Computed values

formula & space group & functional & remark & result \\
\hline
TaNi2Al3 & No. 123 & r2SCAN & - & unit cell volume 79.71 Å³; number of atoms in the cell 6 \\
LiLa2RuO6 & P21/c & r2SCAN & - & volume of the unit cell (20 atoms) 245.4 Å³ \\
Ba3Be3AsP2H3 & No. 146 & SCAN+rVV10 & - & unit cell volume (hexagonal axes) 631.8 Å³; number of formula units Z 3 \\
wurtzite SiGe & P63mc & PW91 & - & volume of the unit cell 88.42 Å³; number of formula units Z 2 \\
NaEuHgSb & No. 216 & r2SCAN+rVV10 & - & conventional cell volume 440.6 Å³; number of formula units Z 4 \\
TaNbAsP & Pc & PET-OMat-S (machine-learned potential) & - & volume of the conventional unit cell 135.1 Å³; number of formula units Z 2 \\
Cd2MnReO6 & No. 225 & PBEsol & doubtful & unit cell volume 452.0 Å³; number of formula units Z 4 \\
SnSe2 & No. 20 & SevenNet-l3i5+D3(BJ) (machine-learned potential) & - & unit cell volume 820.7 Å³; number of atoms in the cell 24 \\
SiSn & C2 & r2SCAN+rVV10 & - & cell volume V (20 atoms) 528.2 Å³ \\
Y2SbTe & No. 12 & PBEsol & - & unit-cell volume 226.6 Å³; number of formula units Z 2 \\
SnO2 & No. 154 & PBE+U & - & unit cell volume 160.1 Å³; number of atoms in the cell 9 \\
Zr5Ru3 & No. 123 & r2SCAN & - & cell volume 148.8 Å³; number of atoms in the cell 8 \\